Computed values

compound, symmetry, theory, photon energy at which the direct absorption coefficient reaches 1 μm⁻¹ [eV], computed absorption onset relative to the band gap [eV], photon energy at which the direct absorption coefficient reaches 10 μm⁻¹ [eV], absorption coefficient at 589 nm from direct transitions [per μm], limiting efficiency of a 0.5-micrometre-thick solar cell based on the direct absorption spectrum [%]
F5 Fe1 K1 O1 Rb2, "I4mm, #107", r2SCAN+U shifted to the HSE06 gap, 3.87, 0.26, 5.28, 0.00, 0.1